DFT results

| Crystal | Symmetry | Case | Theory | Remark | Result |
|---|---|---|---|---|---|
| Hf2TiTe6 (hafnium titanium telluride) | P-3m1 | neutral V(Ti), simulation box of 36 atoms | LDA | doubtful: the average over energy may be far from the value at the Fermi level itself, and can even change the other way | density of states within about 0.4 eV of the Fermi energy 0.363 states/eV per atom |
| WSi2 (tungsten silicide) | Pnma | -1.6% (001) biaxial strain | HSE06 | - | density of states within about 0.4 eV of the Fermi energy 0.070 states/eV per atom; strain energy 11.21 meV atom⁻¹; direction-averaged in-plane stress σip (positive for tension) -8.217 GPa |
| LiVTe2 | P-6m2 | - | MGGAC | - | density of states within about 0.4 eV of the Fermi energy 0.589 states/eV per atom |
| intermetallic Ti8Co7Ir | I4/mmm | at p = 12 GPa | PBEsol | - | density of states within about 0.4 eV of the Fermi energy 1.109 states/eV per atom; spin polarisation near the Fermi level 7.69 %; maximum local spin moment 0.923 μ_B |